First-principles data

Mg2HgSe3 in Cc, Li-for-Hg substitution; r²SCAN+rVV10 with HSE06 band edges (remark: further charges may be stable); PL band width W(300 K) for electron capture by the 0 state: 0.39 eV
double perovskite Sr2SmSbO6, Sm monovacancy; r²SCAN with HSE06 band edges; PL band width W(300 K) for electron capture by the -2 state: 0.70 eV
monoclinic rubidium tantalate, Hf-for-Ta substitution, site 4h at 0 0.19 0.5; r²SCAN with HSE06 band edges; PL band width W(300 K) for electron capture by the 0 state: 0.77 eV
K2GeSe3 in P-1, Sb-for-Ge substitution; r²SCAN+rVV10 with HSE06 band edges; emission linewidth at room temperature for hole capture by the -1 charge state: 0.40 eV
KErO2 in R-3m, Er interstitial; r²SCAN with HSE06 band edges (remark: further charges may be stable); emission linewidth at room temperature for hole capture by the +2 charge state: 0.67 eV
Lu2Si2O7 in C2/m, Al on Si's site; HSE06; PL band width W(300 K) for electron capture by the 0 state: 0.74 eV
magnesium niobate in Pbcn, Al-for-Mg substitution; r²SCAN with HSE06 band edges (remark: further charges may be stable); emission linewidth at room temperature for hole capture by the 0 charge state: 0.66 eV
Li8Nb2O9 in P-1, Li-on-Nb antisite, site 2i at 0.14 0.12 0.86; r²SCAN with HSE06 band edges (remark: further charges may be stable); PL band width W(300 K) for electron capture by the -1 state: 0.83 eV
Sr2NbN3 in C2/c, Li on Sr's site, site 8f at 0.24 0.2 0.86; r²SCAN with HSE06 band edges; PL band width W(300 K) for electron capture by the 0 state: 0.41 eV
In2Ti2O7 in C2/m, Cl-for-O substitution, site 8j at 0.23 0.17 0.21; r²SCAN with HSE06 band edges (remark: further charges may be stable); emission linewidth at room temperature for hole capture by the 0 charge state: 0.65 eV